* Hf₄Ru₅In [P4/mmm]: r²SCAN total DOS at the Fermi energy calculated with SOC 0.21 per eV per atom